Calculated properties

According to MACE-MPA-0 (machine-learned potential), GaFeMn2 (Fm-3m, no. 225) has a cell volume V of 201.3 Å³ and a number of formula units Z of 4. According to r2SCAN, Tl3PdNi2Y3 (P-6, no. 174) has a cell volume V of 188.4 Å³ and a number of atoms in the cell of 9. According to PBEsol, Mg2Cd5S7 (R3m, no. 160) has a cell volume V (hexagonal axes) of 1014 Å³, a number of formula units Z of 3 and a volume per atom of 24.14 Å³. At the r2SCAN+rVV10 level, Mg11HgAs8 (C2) shows a cell volume V (80 atoms) of 1890 Å³ and a volume per atom of 23.63 Å³. At the WC level, cubic perovskite ZrSrO3 shows a cell volume V (Z = 1) of 70.41 Å³. According to r2SCAN, Sc2NbN3 (P-3m1) has a cell volume V (6 atoms) of 66.18 Å³. At the r2SCAN level, In2MgCu2Se5 (Cm, no. 8) shows a cell volume V (Z = 2) of 498.8 Å³. According to PBEsol+D3(BJ), HgCd3F8 (Pm, no. 6) has a cell volume V of 144.7 Å³, a number of atoms in the cell of 12 and a volume per atom of 12.06 Å³. According to r2SCAN+rVV10, In2CuBr3 (Cmcm, no. 63) has a cell volume V (Z = 4) of 695.3 Å³ and a volume per atom of 28.97 Å³. According to SevenNet-0 (machine-learned potential), TiYGe (P4/nmm, no. 129) has a cell volume V of 127.2 Å³ and a number of atoms in the cell of 6. At the SevenNet-0 (machine-learned potential) level, Pb2SrF6 (Immm, no. 71) shows a cell volume V of 315.2 Å³, a number of formula units Z of 2 and a volume per atom of 17.51 Å³. According to r2SCAN+rVV10, AlZn3Ca (I4mm, no. 107) has a cell volume V (10 atoms) of 188.3 Å³. At the PBEsol level, Ba2Al3GaSe8 (Pm) shows a cell volume V of 394.5 Å³ and a number of atoms in the cell of 14. According to PBE+D3(BJ), AlB3N4 (Pmm2) has a cell volume V of 79.32 Å³, a number of formula units Z of 1 and a volume per atom of 9.915 Å³. According to r2SCAN+U, NiCaSi2O6 (C2/c, no. 15) has a cell volume V (Z = 4) of 437.2 Å³. At the PBEsol level, In12C2P3N (P1, no. 1) shows a cell volume V of 361.9 Å³ and a number of formula units Z of 1. According to r2SCAN, TiSrF6 (R-3, no. 148) has a cell volume V (hexagonal axes, Z = 3) of 407.8 Å³ and a volume per atom of 16.99 Å³. At the PET-MAD-S 1.6 (machine-learned potential) level, Al2CuLiS4 (I-4, no. 82) shows a cell volume V of 303.8 Å³ and a number of atoms in the cell of 16. At the PBE+U level, Pb8CoGd4 (Pmm2, no. 25) shows a cell volume V of 364.9 Å³ and a number of formula units Z of 1. According to PBEsol, Sn2NiCu2Au (C2/m, no. 12) has a cell volume V (24 atoms) of 384.2 Å³. At the SevenNet-0 (machine-learned potential) level, Al2CuAg (P3m1, no. 156) shows a cell volume V of 61.53 Å³, a number of formula units Z of 1 and a volume per atom of 15.38 Å³. At the PBE level, GeO2 (I-4m2, no. 119) shows a cell volume V of 426.4 Å³ and a number of atoms in the cell of 24. At the r2SCAN level, MnRh (R-3m, no. 166) (remark: not the ground state; doubtful) shows a cell volume V (hexagonal axes, Z = 6) of 146.2 Å³ and a volume per atom of 12.18 Å³. According to r2SCAN, willemite-II Si3N4 has a cell volume V (Z = 4) of 267.4 Å³. At the r2SCAN+D4 level, Nb3LiO8 (P2_1/c, no. 14) shows a cell volume V of 545.8 Å³ and a number of atoms in the cell of 48. At the EAM (force field) level, AlCo8Zr3 (R3m, no. 160) shows a cell volume V (hexagonal axes, 36 atoms) of 493.2 Å³ and a volume per atom of 13.70 Å³. At the PBE level, D022 Al3Ti (I4/mmm, no. 139) shows a cell volume V (Z = 2) of 127.4 Å³. At the r2SCAN level, TiSc14S18 (C2/m, no. 12) shows a cell volume V of 1249 Å³, a number of formula units Z of 2 and a volume per atom of 18.92 Å³. According to PBEsol, Li5Na (P-62m, no. 189) has a cell volume V (Z = 1) of 136.7 Å³. At the MACE-MPA-0 (machine-learned potential) level, Ba4TeSI2 (P-1, no. 2) shows a cell volume V of 649.8 Å³ and a number of formula units Z of 2. According to PBEsol, CeYAg4In2 (P4/mmm) has a cell volume V of 167.0 Å³, a number of atoms in the cell of 8 and a volume per atom of 20.87 Å³. According to r2SCAN, InSrP (P3m1, no. 156) has a cell volume V (3 atoms) of 85.74 Å³ and a volume per atom of 28.58 Å³.